First-principles data

crystal	space group	functional	cell volume V (9 atoms) [Å³]
Sc-Pt-Zn compound Sc4Pt2Zn3	No. 164	r2SCAN	162.5